Crystal, Symmetry, Theory, Result
WMo2N3, "P-6m2, No. 187", PET-OMat-S (machine-learned potential), volume of the conventional unit cell 121.2 Å³; number of atoms in the cell 12
Ag2CO3, P21/m, SevenNet-0 (machine-learned potential), volume of the conventional unit cell (12 atoms) 162.4 Å³
RbScHfO4, "P-1, No. 2", HSE06, volume of the conventional unit cell (14 atoms) 237.6 Å³
InCu, "P4/nmm, No. 129", PBEsol, volume of the conventional unit cell (Z = 2) 70.25 Å³; volume per atom 17.56 Å³
GdAgO2, "R-3m, No. 166", r²SCAN, "volume of the conventional unit cell (hexagonal axes, 12 atoms) 206.6 Å³"
NiCo3FeSe5, "C2, No. 5", r²SCAN, volume of the conventional unit cell 835.2 Å³; number of formula units Z 4
Cs2FBr, "Fm-3m, No. 225", r²SCAN, volume of the conventional unit cell 541.0 Å³; number of atoms in the cell 16
FeMnCo2Ni8, "P-31m, No. 162", PBEsol, volume of the conventional unit cell (Z = 1) 126.9 Å³
Sr2Pd2Ag, "C2/m, No. 12", GAM, volume of the conventional unit cell 272.8 Å³; number of formula units Z 2; volume per atom 27.28 Å³
RbAgSiBr6, P312, PBEsol+D3(BJ), volume of the conventional unit cell 282.9 Å³; number of formula units Z 1; volume per atom 31.43 Å³
SnTe3, "P4/nmm, No. 129", PBEsol, volume of the conventional unit cell (Z = 2) 247.6 Å³
RaCu2TiS4, "P3121, No. 152", r2SCAN+rVV10, volume of the conventional unit cell 533.5 Å³; number of formula units Z 3
MgSc2Co, "P4/mmm, No. 123", PBEsol, volume of the conventional unit cell 76.05 Å³; number of atoms in the cell 4; volume per atom 19.01 Å³
ZrTi3Si4, "Pmmm, No. 47", MACE-MPA-0 (machine-learned potential), volume of the conventional unit cell 123.6 Å³; number of formula units Z 1; volume per atom 15.45 Å³
HgFe2O4 (mercury ferrite), "Fd-3m, No. 227", HSE06, volume of the conventional unit cell (Z = 8) 677.0 Å³
ordered Cs0.5K0.5O, "P63/mmc, No. 194", r²SCAN, volume of the conventional unit cell (8 atoms) 174.4 Å³
Ba2SrAlO, "P4/mmm, No. 123", MS-PBEl, volume of the conventional unit cell 159.1 Å³; number of formula units Z 1
LiAg4Cl5, "P-1, No. 2", GFN1-xTB (tight binding), volume of the conventional unit cell (10 atoms) 195.9 Å³
Fe5Rh, "P4/mmm, No. 123", r²SCAN, volume of the conventional unit cell (6 atoms) 73.74 Å³
V3Co9Si4, "Pm-3m, No. 221", PBEsol, volume of the conventional unit cell (Z = 1) 173.4 Å³; volume per atom 10.84 Å³
La2BCO2, "I4mm, No. 107", r²SCAN, volume of the conventional unit cell 212.5 Å³; number of atoms in the cell 12; volume per atom 17.71 Å³
PtGa, P4/mmm, PBE, volume of the conventional unit cell 30.83 Å³; number of formula units Z 1; volume per atom 15.41 Å³
GaInS2, R3m, r²SCAN, volume of the conventional unit cell (hexagonal axes) 247.3 Å³; number of atoms in the cell 12; volume per atom 20.61 Å³
MgLu2TiO6, "R-3, No. 148", r²SCAN, volume of the conventional unit cell (hexagonal axes) 342.4 Å³; number of atoms in the cell 30